formula, symmetry, case, functional, remark, result
tetragonal ZrCl4, "I-42m, #121", at 4 GPa, r2SCAN+D3(BJ), without LO-TO splitting, top optical phonon 424 cm⁻¹
ZnInGeAs3, Cm, "O on As's site, site 2a at 0.83 0 0.6, in the growth that favours it most", r2SCAN+rVV10 with HSE06 band edges, -, formation energy with Fermi level in mid gap 1.66 eV
Na3Nd2AcTe6, C2/m, -, r2SCAN+rVV10, -, volume 34.0 Å³ per atom
monoclinic Fe6O7F5, "Pm, #6", -, r²SCAN, -, Curie Weiss temperature -1180 K